Simulation summary

| Crystal | Symmetry | Theory | Result |
|---|---|---|---|
| yttrium carbodiimide | C2/m, no. 12 | r²SCAN | unit cell volume 360.8 Å³; number of atoms in the cell 22 |
| Ti3GeO8 | Imm2, no. 44 | MACE-MPA-0 (machine-learned potential) | unit cell volume (24 atoms) 287.4 Å³ |
| zinc-blende aluminum phosphide | - | MS2 | unit cell volume (8 atoms) 164.1 Å³ |
| MgZn2S2Se | P3m1 | GGA-PBE | unit cell volume 133.4 Å³; number of formula units Z 1; volume per atom 22.24 Å³ |
| lanthanum thallium bismuth selenide LaTl2BiSe4 | P2/m, no. 10 | HSE | unit cell volume (Z = 1) 250.4 Å³ |
| lithium titanium cobalt silicide LiTiCoSi | F-43m, no. 216 | r²SCAN | unit cell volume (16 atoms) 185.3 Å³; volume per atom 11.58 Å³ |
| Mo6FeSe8 | R-3 | GGA-PBEsol | unit cell volume (hexagonal axes) 855.8 Å³; number of formula units Z 3; volume per atom 19.02 Å³ |
| copper chromium vanadium oxide CuCrV2O8 | C2/m, no. 12 | PBE+U | unit cell volume (48 atoms) 594.2 Å³ |
| AgCuAl2S4 | I-4 | GGA-PBEsol | unit cell volume (16 atoms) 309.0 Å³ |
| magnesium titanium oxide MgTi4O8 | R-3m, no. 166 | rSCAN | unit cell volume (hexagonal axes) 437.0 Å³; number of formula units Z 3; volume per atom 11.21 Å³ |
| aluminum gallium phosphide Al2GaP3 | Cmc21, no. 36 | GFN1-xTB (tight binding) | unit cell volume 522.0 Å³; number of atoms in the cell 24 |
| cesium nickel arsenide Cs5NiAs2 | P-3m1, no. 164 | r²SCAN | unit cell volume (Z = 1) 405.4 Å³; volume per atom 50.68 Å³ |
| simple cubic silicon | - | GGA-PBE | unit cell volume (1 atom) 16.25 Å³; volume per atom 16.25 Å³ |
| intermetallic Ca2Rh2Ag | Immm, no. 71 | GGA-PBEsol | unit cell volume (Z = 2) 205.1 Å³ |
| intermetallic CaPd2Zn2 | I4/mmm, no. 139 | HSE | unit cell volume (Z = 2) 191.4 Å³ |
| ZrGaInAl | Pmmm | HSE12s | unit cell volume (4 atoms) 75.59 Å³ |